crystal & space group & theory & theoretical smallest direct gap [eV] \\
\hline
CsKRb2Li4Te4 & I4mm & HSE06 & 3.123 \\
NaGaAsH & P63mc & AM05 & 1.288 \\